Q: What does r2SCAN give for nickel disulfide (NiS2) in P-3m1?
A: The unit cell volume is 54.39 Å³ and the number of formula units Z is 1.